DFT results

| Compound | Symmetry | Method | Cell volume [Å³] | Number of atoms in the cell |
|---|---|---|---|---|
| Ti3O3N2 | C2/c | DFT-HSE06 | 338.2 | 32 |